Computed values

formula & space group & system & functional & result \\
\hline
Nb2Ru5SnB2 & P4/mbm & - & DFT-r2SCAN & 450 nm reflectance 53 %; 550 nm reflectance 56 %; 633 nm reflectance 55 %; 650 nm reflectance 55 % \\
AuPd$_{2}$CuSn$_{2}$ & P3m1, No. 156 & -0.5% axial strain in the [1$\bar{1}$00] direction & DFT-PBEsol & calculated band gap E$_{g}$ 0.00 eV \\
Sr2IrSi3 & Fmmm & - & DFT-r2SCAN & Ir 5d orbital occupancy per atom 8.4; E$_{F}$-referenced center of mass of the occupied Ir 5d partial DOS -2.46 eV; Si 3p orbital occupancy per atom 3.2; E$_{F}$-referenced center of mass of the occupied Si 3p partial DOS -2.87 eV \\
TlMnCl$_{3}$ & Pnma, No. 62 & - & r²SCAN+U+rVV10 and HSE06 & wavenumber of the most intense infrared band 177 cm-1; intensity of the strongest infrared line 187 km/mol; sum of infrared (IR) band intensities 890 km/mol; highest longitudinal-optic (LO) polar mode frequency 278 cm-1 \\